Task: estimate the PET-MAD-S 1.6+D3(BJ) (machine-learned potential) result for Cs2HgO2 (I4/mmm, No. 139).
Answer: volume of the unit cell 278.6 Å³ and number of atoms in the cell 10

Q: What does DFT (r2SCAN) give for Zr3SiO8 (I-42m, No. 121)?
A: The unit cell volume is 257.8 Å³, the number of formula units Z is 2 and the volume per atom is 10.74 Å³.

Task: estimate the Stillinger-Weber (force field) result for Hg6S5Se (P3m1, No. 156).
Answer: unit cell volume (12 atoms) 307.1 Å³

Q: What does DFT (r2SCAN) give for CaCuAgSn2 (I-4m2, No. 119)?
A: The unit-cell volume is 230.3 Å³ and the number of formula units Z is 2.

Q: What does PET-MAD-S 1.6+D3(BJ) (machine-learned potential) give for Sr2PbSnF8 (P4mm, No. 99)?
A: The unit-cell volume (12 atoms) is 189.5 Å³.

Q: What does DFT-PBEsol give for MgLaZn (P-62m, No. 189)?
A: The cell volume V is 218.0 Å³ and the number of formula units Z is 3.

Q: What does LAK give for Pb2SSe (R-3m, No. 166)?
A: The cell volume (hexagonal axes) is 355.9 Å³ and the number of formula units Z is 3.

Q: What does OFR2 give for Y4CuZn (P4/mmm, No. 123)?
A: The cell volume (6 atoms) is 150.6 Å³.

Q: What does hybrid DFT (HSE06) give for SrAl2Te4 (I422, No. 97)?
A: The volume of the conventional unit cell is 468.6 Å³ and the number of formula units Z is 2.

Task: estimate the r2SCAN+rVV10 result for Ga3Al4P6As (R3m, No. 160).
Answer: unit cell volume (hexagonal axes, Z = 3) 866.2 Å³

Q: What does DFT (r2SCAN) give for ScAlSi2O7 (C2, No. 5)?
A: The unit-cell volume (22 atoms) is 229.5 Å³.

Q: What does r2SCAN+rVV10 give for Cs2SrPb2Se4 (C2/m, No. 12)?
A: The cell volume is 644.2 Å³, the number of atoms in the cell is 18 and the volume per atom is 35.79 Å³.

Q: What does Stillinger-Weber (force field) give for ZnTe (P6422, No. 181) (remark: doubtful: it relaxed to a cell whose proportions differ from the given one's by over 8%)?
A: The volume of the unit cell is 160.8 Å³, the number of atoms in the cell is 6 and the volume per atom is 26.80 Å³.

Task: estimate the DFT (r2SCAN) result for Zr2PtP (P21/m, No. 11).
Answer: conventional cell volume (8 atoms) 146.6 Å³ and volume per atom 18.32 Å³

Task: estimate the PBE+D3 result for SnO2 (Fddd).
Answer: cell volume V (Z = 16) 1118 Å³

Task: estimate the r2SCAN+D3(BJ) result for SeOCl2 (P21/m, No. 11).
Answer: volume of the conventional unit cell (Z = 2) 195.9 Å³

Q: What does DFT-PBEsol give for AgNi2In (P63/mmc, No. 194)?
A: The volume of the unit cell is 118.6 Å³, the number of atoms in the cell is 8 and the volume per atom is 14.82 Å³.

Q: What does DFT-PBEsol give for MnFeNi4Ga2 (P4/mmm)?
A: The unit cell volume (Z = 1) is 91.67 Å³ and the volume per atom is 11.46 Å³.

Q: What does LAK give for TaMo (Cmmm)?
A: The conventional cell volume (4 atoms) is 70.02 Å³.

Task: estimate the r2SCAN+rVV10 result for Cd3BeTe4 (I-42m, No. 121).
Answer: unit-cell volume 496.8 Å³ and number of formula units Z 2

Task: estimate the SevenNet-l3i5 (machine-learned potential) result for Hf2N2S (P-3m1, No. 164).
Answer: cell volume V (5 atoms) 71.84 Å³

Q: What does PET-OMat-S (machine-learned potential) give for Mn2OSe (R-3m, No. 166)?
A: The conventional cell volume (hexagonal axes, Z = 3) is 193.4 Å³.

Task: estimate the r2SCAN+rVV10 result for C16H8Se3 (P212121).
Answer: volume of the conventional unit cell 1254 Å³ and number of atoms in the cell 108

Q: What does DFT (r2SCAN) give for In2GaAsP2 (Imm2, No. 44)?
A: The volume of the unit cell is 296.0 Å³, the number of atoms in the cell is 12 and the volume per atom is 24.67 Å³.

Q: What does DFT-PBE give for Na2SiO3 (Cmc21, No. 36)?
A: The cell volume is 319.0 Å³ and the number of formula units Z is 4.

Q: What does DFT (r2SCAN) give for HfAu9 (C2/m, No. 12)?
A: The cell volume V is 355.0 Å³ and the number of formula units Z is 2.

Task: estimate the PET-OMat-S (machine-learned potential) result for Y3MnAl3Si2 (P-62m, No. 189) (remark: not the ground state).
Answer: cell volume V 173.8 Å³ and number of atoms in the cell 9

Q: What does hybrid DFT (HSE06) give for Sr3ZnO (Pm-3m, No. 221)?
A: The cell volume V (Z = 1) is 139.8 Å³.

Task: estimate the SevenNet-l3i5 (machine-learned potential) result for SiGe3O8 (C2, No. 5).
Answer: cell volume 374.5 Å³, number of formula units Z 2 and volume per atom 15.60 Å³

Task: estimate the PET-OMat-S+D3(BJ) (machine-learned potential) result for SrGaAs (P3m1, No. 156).
Answer: volume of the unit cell (3 atoms) 75.99 Å³

Q: What does hybrid DFT (HSE06) give for K2InH5 (P4/mmm, No. 123)?
A: The unit cell volume is 144.4 Å³ and the number of formula units Z is 1.

Task: estimate the rVV10 result for cubic FeGe.
Answer: unit cell volume (8 atoms) 103.7 Å³ and volume per atom 12.96 Å³